Sc5Sb4Te (space group I4/mmm) by PET-OMat-S (machine-learned potential) -> cell volume 511.3 Å³, number of formula units Z 2
B1 lead telluride by SevenNet-0 (machine-learned potential) -> cell volume 283.3 Å³, number of atoms in the cell 8, volume per atom 35.41 Å³
WTaS4 (space group Pmma) by r²SCAN+D3(BJ) -> cell volume 224.5 Å³, number of atoms in the cell 12
TaBiBa2O6 (space group Pmm2) by MACE-MPA-0 (machine-learned potential) -> cell volume 184.9 Å³, number of formula units Z 1
HfW3S6Te2 (space group P3m1) by rVV10 -> cell volume 255.1 Å³, number of formula units Z 1
BiLi4Cs2Sb (space group Pmm2) by SevenNet-0 (machine-learned potential) -> cell volume 257.2 Å³, number of formula units Z 1
C28H22CuF12N8OP2 (space group C2) by r²SCAN+rVV10 -> cell volume (Z = 2) 1473 Å³, volume per atom 9.950 Å³
CSi4 (space group I4_1/amd) by DFT (LDA) -> cell volume 308.5 Å³, number of formula units Z 4
B2 cobalt aluminide by DFT (PBE) -> cell volume 23.31 Å³, number of atoms in the cell 2, volume per atom 11.66 Å³
NaPbSeCl (space group R3m) by DFT (PBEsol) -> cell volume (hexagonal axes) 320.2 Å³, number of formula units Z 3
Mo2NbTaO11 (space group R3m) by PET-OMat-S+D3(BJ) (machine-learned potential) -> cell volume (hexagonal axes) 712.2 Å³, number of atoms in the cell 45
SnNb3Ti4 (space group P4/mmm) by DFT (r2SCAN) -> cell volume (8 atoms) 142.9 Å³, volume per atom 17.86 Å³
Ti3Se5Te (space group P3m1) by r²SCAN+D3(BJ) -> cell volume (Z = 1) 204.0 Å³, volume per atom 22.67 Å³
Heusler SnCuRh2 (space group Fm-3m) by DFT (LDA) -> cell volume 224.8 Å³, number of atoms in the cell 16
RuSrBa2O6 (space group I4/m) by MACE-MPA-0 (machine-learned potential) -> cell volume (20 atoms) 322.0 Å³
Sn2ZnCdSb4 (space group C2) by MACE-MPA-0 (machine-learned potential) -> cell volume 545.0 Å³, number of formula units Z 2
Al4N3P (space group P3m1) by PET-OMat-S (machine-learned potential) -> cell volume (8 atoms) 101.0 Å³
orthorhombic platinum silicide by DFT (PBEsol) -> cell volume (8 atoms) 119.7 Å³
LaTaO4 (space group P2/c) by SevenNet-0 (machine-learned potential) -> cell volume (12 atoms) 169.1 Å³, volume per atom 14.09 Å³
WLaO4 (space group C2/c) by MACE-MPA-0 (machine-learned potential) -> cell volume (Z = 4) 339.4 Å³
Bi4SbO4I (space group C2/m) by SevenNet-0 (machine-learned potential) -> cell volume 437.2 Å³, number of atoms in the cell 20
TiZrMg2O6 (space group P4/mmm) by DFT (PBE) -> cell volume (10 atoms) 125.7 Å³
CdLiNaSiO4 (space group Pmm2) by DFT (PBEsol) -> cell volume (8 atoms) 87.35 Å³
SnAg4SiS6 (space group Cm) by DFT (PBEsol) -> cell volume 528.2 Å³, number of formula units Z 2, volume per atom 22.01 Å³
Ti3AlN (space group Pm-3m) by PET-OMAD-S (machine-learned potential) -> cell volume 68.19 Å³, number of atoms in the cell 5
Co2Re5P12 (space group Pnnm) by DFT (r2SCAN) -> cell volume (38 atoms) 539.2 Å³
Al4Co6Rh3Ag3 (space group Cm) by MACE-MPA-0 (machine-learned potential) -> cell volume (32 atoms) 433.9 Å³
K3GaCrN4 (space group Pnna) by DFT (r2SCAN) -> cell volume (Z = 4) 618.8 Å³
Zr2Co2Al (space group Immm) by DFT (r2SCAN) -> cell volume 159.0 Å³, number of atoms in the cell 10
AlGaP2 (space group P-4m2) by DFT (PBEsol) -> cell volume 81.20 Å³, number of formula units Z 1, volume per atom 20.30 Å³
YBiPoSe2 (space group R3m) by optB86b-vdW -> cell volume (hexagonal axes, Z = 3) 456.3 Å³
SbBr3 (antimony tribromide) (space group P-1) by PBEsol+D3(BJ) (remark: doubtful) -> cell volume (8 atoms) 237.8 Å³